Simulation summary

We ran r2SCAN on V2MnAl (space group Immm, orthorhombic) and found that its volume-specific absorption cross-section σ_abs/V of a small sphere in H₂O (400–700 nm) is 10 μm²/μm³ and its volume-specific absorption cross-section σ_abs/V of a small sphere in H₂O (700–1350 nm) is 4.0 μm²/μm³.
We ran r2SCAN on Mg5Au4Bi (space group P4/mmm) and found that its volume-specific absorption cross-section σ_abs/V of a small sphere in H₂O (400–700 nm) is 10 μm²/μm³ and its volume-specific absorption cross-section σ_abs/V of a small sphere in H₂O (700–1350 nm) is 1.7 μm²/μm³.
When LaMg4Cu (space group P-62m) is calculated with r2SCAN, the volume-specific absorption cross-section σ_abs/V of a small sphere in H₂O (400–700 nm) is 22 μm²/μm³ and the volume-specific absorption cross-section σ_abs/V of a small sphere in H₂O (700–1350 nm) is 4.5 μm²/μm³.
When Pt2TaGa (space group P6_3/mmc, hexagonal) is calculated with r2SCAN, the volume-specific absorption cross-section σ_abs/V of a small sphere in H₂O (400–700 nm) is 7.1 μm²/μm³ and the volume-specific absorption cross-section σ_abs/V of a small sphere in H₂O (700–1350 nm) is 4.0 μm²/μm³.